Simulation summary

Bi₂S₂Se [Immm, No. 71] by r²SCAN => conventional cell volume 301.4 Å³, number of formula units Z 2
AgCuAu2Sn2 [Immm] by r²SCAN => conventional cell volume 230.7 Å³, number of formula units Z 2, volume per atom 19.22 Å³
Y₆C₂PSe₃ [C2/m, No. 12] by r²SCAN => conventional cell volume 511.4 Å³, number of formula units Z 2, volume per atom 21.31 Å³
SrSiO3 [Pm-3m] by MS2 => conventional cell volume (Z = 1) 49.44 Å³
barium platinum tin silicide (BaPtSnSi₂) [I4mm, No. 107] by GGA-PBEsol => conventional cell volume (10 atoms) 216.5 Å³
La2PdNiCu [P21/m] by GGA-PBEsol => conventional cell volume (10 atoms) 208.3 Å³
GeSnO₄ [P6̄m2, No. 187] by MACE-MPA-0 (machine-learned potential) => conventional cell volume 305.8 Å³, number of formula units Z 2
AgFeClBr3 [P1] by GGA-PBEsol => conventional cell volume 178.8 Å³, number of formula units Z 1
In₄AlNSb₄ [R3m, No. 160] by PET-OMat-S (machine-learned potential) => conventional cell volume (hexagonal axes) 935.7 Å³, number of formula units Z 3
TiTaCN [P4/mmm, No. 123] by MACE-MPA-0 (machine-learned potential) => conventional cell volume 41.34 Å³, number of atoms in the cell 4
PbPuTiO6 [P-31c] by r²SCAN => conventional cell volume 266.6 Å³, number of atoms in the cell 18
hexagonal tungsten mononitride [P6̄m2, No. 187] by revPBE => conventional cell volume 20.85 Å³, number of atoms in the cell 2, volume per atom 10.42 Å³
NiFe₂ intermetallic [Fm3̄m, No. 225] by GGA-PBEsol => conventional cell volume 157.0 Å³, number of atoms in the cell 12, volume per atom 13.08 Å³
Pt3Sn2S2 [R-3m] by GGA-PBEsol => conventional cell volume (hexagonal axes, Z = 3) 416.2 Å³, volume per atom 19.82 Å³
fcc magnesium by GGA-PBEsol => conventional cell volume (4 atoms) 90.46 Å³
CsBaLuTe3 [Cmcm] by GGA-PBE => conventional cell volume 1219 Å³, number of formula units Z 4
Sr₃CaAu₆Ag₂ intermetallic [F222, No. 22] by GGA-PBEsol => conventional cell volume (48 atoms) 1159 Å³
In₂GaAs₂Sb [P3m1, No. 156] by PET-OMAD-S (machine-learned potential) => conventional cell volume 170.5 Å³, number of atoms in the cell 6
RhPt2Zn [P4/mmm] by r²SCAN => conventional cell volume 57.80 Å³, number of formula units Z 1
indium gallium sulfide (InGa₂S₄) [Pm, No. 6] by BEEF-vdW => conventional cell volume 309.9 Å³, number of atoms in the cell 14
In₆NP₃Sb₂ [P3m1, No. 156] by r²SCAN => conventional cell volume (12 atoms) 321.9 Å³
Fe₂CoPd intermetallic [P6̄m2, No. 187] by MACE-MPA-0 (machine-learned potential) => conventional cell volume (Z = 1) 51.85 Å³, volume per atom 12.96 Å³
Ni₃N (nickel nitride) [P6̄m2, No. 187] by PET-OMat-S (machine-learned potential) => conventional cell volume (4 atoms) 38.82 Å³, volume per atom 9.706 Å³
lead cadmium sulfide (PbCd₄S₅) [C2/m, No. 12] by DFT-LDA => conventional cell volume (Z = 2) 402.6 Å³, volume per atom 20.13 Å³
potassium lithium niobium oxide (KLiNb₂O₆) [P4mm, No. 99] by r²SCAN+rVV10 => conventional cell volume 127.1 Å³, number of atoms in the cell 10, volume per atom 12.71 Å³
CaSiP₂O₈ [C2/m, No. 12] by r²SCAN+D3(BJ)-ATM => conventional cell volume (24 atoms) 260.5 Å³, volume per atom 10.85 Å³
LaAlF6 [R-3] by GGA-PBEsol (remark: doubtful) => conventional cell volume (hexagonal axes) 415.1 Å³, number of formula units Z 3, volume per atom 17.30 Å³
RbAlGeBr6 [P312] by GGA-PBEsol => conventional cell volume (Z = 1) 309.8 Å³
TlGaSe2 [I4/mcm] by MACE-MPA-0 (machine-learned potential) => conventional cell volume (Z = 4) 448.0 Å³